Calculated properties

HSE06 gives CuMg30AlO32 in P4/mmm, No. 123 an electronic permittivity of 3.04, a refractive index of 1.74, a birefringence of 0.001, a reflectance below the gap of 0.073 and an electronic polarisability of 57.4 Å³ per formula unit.
r²SCAN+U+rVV10 predicts that Cr4OF14 in C2/m has a largest atomic moment of 1.71 μB, a magnetisation of 0.00 T and a lead of parallel spins over the best other order of -11 meV per magnetic atom.
r2SCAN gives CsNpBS4 in P21/m, No. 11 an energy above hull of 26 meV/atom, a cohesive energy of 4.67 eV/atom, a density of 4.92 g/cm³ and a formation energy with spin-orbit coupling of -1.375 eV/atom.
r²SCAN with HSE06 band edges gives interstitial Ca in SrCaSn in Pnma (remark: further charges may be stable) a transition level above valence band (+2/+1) of 0.64 eV, a transition level below conduction band (+2/+1) of 0.03 eV, a transition level above valence band (+1/0) of 0.66 eV and a transition level below conduction band (+1/0) of 0.01 eV.
HSE06 + SOC predicts that conduction electrons in WMoSe4 in P-3m1, No. 164 has a Seebeck coefficient at 900 K (doping 1e+18 per cm³) of -722 μV/K, a Seebeck coefficient at 900 K (doping 1e+19 per cm³) of -532 μV/K, a Seebeck coefficient at 900 K (doping 1e+20 per cm³) of -335 μV/K and a Seebeck coefficient at 900 K (doping 1e+21 per cm³) of -152 μV/K.
r²SCAN+U ΔSCF, scaled to measurement gives LiGd2SiB3O10 in P-1, No. 2 an estimated energy of Ce³⁺'s lowest 4f-5d absorption of 3.39 eV.
r2SCAN gives Y3RuAu2 in P4/mmm a permittivity at 633 nm (ε1) of -1.9 and a permittivity at 633 nm (ε2) of 12.
r²SCAN+rVV10 predicts that MgHgTe2 in I-42d, No. 122 has a field gradient Vzz (Mg) of -0.099 ×10²¹ V/m², a field gradient's asymmetry (Mg) of 0.00, a quadrupole coupling size (Mg) of 0.475 MHz, a highest NQR line (Mg) of 0.142 MHz, a field gradient Vzz (Te) of -18.1 ×10²¹ V/m² and a field gradient's asymmetry (Te) of 0.89.
r2SCAN gives Ca2Ir2P in C2/c, No. 15 a shear modulus of 39.9 GPa, a Young's modulus of 106 GPa, a Poisson ratio of 0.33, a density of 8.32 g/cm³, a hydrostatic bulk modulus of 96.0 GPa and a universal anisotropy index of 0.63.
r²SCAN+rVV10 gives C8H5ClN2O6 in P-1 a calculated least direct gap of 2.91 eV.
r2SCAN predicts that CuAuGa4 in P4/mmm, No. 123 has a field gradient Vzz (Ga) of 2.29 ×10²¹ V/m², a field gradient's asymmetry (Ga) of 0.58, a quadrupole coupling size (Ga) of 9.46 MHz and a highest NQR line (Ga) of 4.99 MHz.
r2SCAN predicts that La6WO12 in R-3, No. 148 has an elastic constant (C11) of 204 GPa, an elastic constant (C12) of 105 GPa, an elastic constant (C13) of 87.2 GPa, an elastic constant (C33) of 215 GPa, an elastic constant (C44) of 54.5 GPa and an elastic constant (C14) of -0.2 GPa.
r²SCAN + SOC predicts that Sc4SeS5 in C2/m, No. 12 (remark: The undoped crystal's own electrons and holes change the coefficient by 10 μV/K or more up to 10¹⁹ per cm³ at 600 K and up to 10²⁰ at 900 K, and the second set's often at heavier doping and lower temperature too. Those values, of which some even have their sign reversed, hang on the gap, and on giving electrons and holes the same relaxation time. r2SCAN usually makes a gap too narrow. HSE06 gives these bands a gap of 0.95 eV) has a undoped conductivity over relaxation time (300 K) of 0.0011 ×10¹⁸ per Ω m s, a undoped conductivity over relaxation time (600 K) of 0.16 ×10¹⁸ per Ω m s and a undoped conductivity over relaxation time (900 K) of 1.0 ×10¹⁸ per Ω m s.
r²SCAN+U+rVV10 gives K2Mn3Br2Cl6 in R-3m, No. 166 a volume of 27.3 Å³/atom.
r²SCAN and r²SCAN+rVV10 predicts that ZnIn2TeS3 in P1, No. 1 has a largest Pockels coefficient of 7.24 pm/V, a largest n3r of 118 pm/V and a largest n3r over the permittivity along the field of 11.4 pm/V.
PBEsol+DMFT predicts that Y3MnAl3Si2 in P-62m, No. 189 has a largest lasting moment of a d shell in the paramagnet of 2.347 μB and a largest instantaneous moment of a d shell of 2.806 μB.
r²SCAN+U predicts that Li4CoPdO6 in C2, No. 5 has an energy above hull of 9 meV/atom and a density of 4.71 g/cm³.
r²SCAN + SOC gives conduction electrons in Ca5Al2Sb6 in Pbam, No. 55 (remark: The undoped crystal's own electrons and holes change the coefficient by 10 μV/K or more up to 10¹⁹ per cm³ at 600 K and up to 10²⁰ at 900 K, and the second set's often at heavier doping and lower temperature too. Those values, of which some even have their sign reversed, hang on the gap, and on giving electrons and holes the same relaxation time. r2SCAN usually makes a gap too narrow. HSE06 gives these bands a gap of 0.55 eV) a Seebeck coefficient at 900 K (doping 1e+18 per cm³) of 24 μV/K, a Seebeck coefficient at 900 K (doping 1e+19 per cm³) of -42 μV/K, a Seebeck coefficient at 900 K (doping 1e+20 per cm³) of -184 μV/K and a Seebeck coefficient at 900 K (doping 1e+21 per cm³) of -53 μV/K.
r2SCAN gives Mo2RhB2 in Immm, No. 71 a field gradient Vzz (B) of -0.39 ×10²¹ V/m², a field gradient's asymmetry (B) of 0.26, a quadrupole coupling size (B) of 0.381 MHz and a highest NQR line (B) of 0.193 MHz.
r2SCAN predicts that Nb4CTe5 in C2/m, No. 12 has a calculated band gap with spin-orbit coupling of 0.00 eV.
r2SCAN gives Y3Ag2Zn9 in Immm, No. 71 an absorption of a small sphere in water (400 to 700 nm) of 20 μm²/μm³ and an absorption of a small sphere in water (700 to 1350 nm) of 4.0 μm²/μm³.
r2SCAN gives RuPtAg in P4/nmm, No. 129 a mean Bader charge (Ru) of 0.22 e, a mean Bader charge (Pt) of -0.34 e and a mean Bader charge (Ag) of 0.12 e.
r2SCAN predicts that Sc2HfZr2Co2 in P1, No. 1 ([100] axis strained by +2%, remaining dimensions unchanged) (remark: doubtful: the average over energy may be far from the value at the Fermi level itself, and can even change the other way) has a density of states within about 0.4 eV of the Fermi level of 1.086 states/eV per atom.
r2SCAN gives Mg8In5Sn in I-4, No. 82 a formation energy of -0.05 eV/atom.
r2SCAN predicts that Ba7Hf(BO3)6 in R-3 has a formation energy of -3.10 eV/atom.
PBEsol predicts that the B4PAs2Sb(0 1 0) surface in Cm, No. 8 (8.5 Å thick film) has a surface energy of 1.57 J/m2.
r²SCAN+D3(BJ) predicts that Ti2Sn3S7Se3 in P3m1 (+1.5% uniaxial strain along [11-20]) (remark: without LO-TO splitting) has a highest zone-center phonon frequency of 368 cm-1.
r2SCAN predicts that MgInGaS4 in I-4 (at 600 K) has a frequency below which heat is carried (50%) of 41 cm-1 and a frequency below which heat is carried (90%) of 98 cm-1.
r2SCAN predicts that ZnWN2 in P63/mmc, No. 194 (at a temperature of 300 K) has a lattice thermal conductivity of 17 W/(m K), an isotopically pure lattice thermal conductivity of 18 W/(m K), a lattice thermal conductivity in 100 nm grains of 13 W/(m K), a lattice thermal diffusivity of 5.4 mm²/s, an isochoric heat capacity of 3.17 MJ/(m³ K) and a heat capacity weighted anharmonic linewidth percent of frequency of 1.2.
r²SCAN+rVV10 gives PdGe2Te4 in R-3m, No. 166 a permittivity at 633 nm (ε1) of -2.3 and a permittivity at 633 nm (ε2) of 18.
HSE06 predicts that chalcopyrite CuGaS2 in I-42d, No. 122 has a calculated least direct gap of 2.15 eV. In experiments on CuGaS2 (I-42d), the band gap is 2.5 eV (chalcopyrite, 298 K, direct).
r²SCAN+rVV10 gives R-3m Bi3Se4(0001) on I-42d AgGaTe2(101) (remark: this method failed a lab check: work of separation) a work of separation of 0.23 J/m².